According to lab measurements, Sc (P63/mmc, α, hcp) has a Sommerfeld coefficient of 10.334 mJ/(mol K²). In the laboratory, URu2Si2 (I4/mmm, ThCr2Si2 type) shows a Sommerfeld coefficient of 75 mJ/(mol K²). In the laboratory, Ta (low-temperature limit) shows a Sommerfeld coefficient of 6 mJ/(mol K²). In the laboratory, CeIn3 (C/T far below Néel temperature) shows a Sommerfeld coefficient of 140 mJ/(mol K²). According to lab measurements, U has a Sommerfeld coefficient of 10.3 mJ/(mol K²). According to lab measurements, URuAl (P-62m, ZrNiAl type, low-temperature C/T, lowest T or extrapolated to 0 K) has a Sommerfeld coefficient of 45 mJ/(mol K²). According to lab measurements, Cd (hexagonal) has a Sommerfeld coefficient of 0.71 mJ/(mol K²). In the laboratory, HfNi2Al (Fm-3m, Heusler) shows a Sommerfeld coefficient of 10.848 mJ/(mol K²).